Simulation summary

Au10Ga2Bi in P-1
functional: r²SCAN
density of states at the Fermi level with spin-orbit coupling: 0.31 per eV per atom

La12Ir6In in Im-3
functional: r²SCAN
density of states at the Fermi level with spin-orbit coupling: 0.79 per eV per atom